Cd1 K1 Sb1 [#194] | PET-OMat-S (machine-learned potential) | minimum optical phonon frequency ω<sub>min</sub> at the Γ point (imaginary modes negative) 25.83 cm-1
As5 Ti4 [#87] | DFT-r2SCAN | minimum optical phonon frequency ω<sub>min</sub> at the Γ point (imaginary modes negative) 100.6 cm-1
Cd2 La1 [#227] | DFT-HSE06 | minimum optical phonon frequency ω<sub>min</sub> at the Γ point (imaginary modes negative) 66.77 cm-1
D1a MoNi<sub>4</sub>, +3% (001) biaxial strain, out-of-plane dimension fixed | DFT-PBEsol | minimum optical phonon frequency ω<sub>min</sub> at the Γ point (imaginary modes negative) 186.9 cm-1